1. Ag2CdSnSeS3 (space group Cm), Sb on Sn's site: r2SCAN+rVV10 with HSE06 band edges no. of unpaired electrons for defect charge +1 0.00, no. of unpaired electrons for defect charge 0 1